Simulation summary

| compound | symmetry | case | functional | energy of a vacancy of Pt with the RPA's correction [eV] |
|---|---|---|---|---|
| ThPt5Si | P4/mmm | neutral Pt vacancy | r2SCAN with the RPA's correction | 1.39 |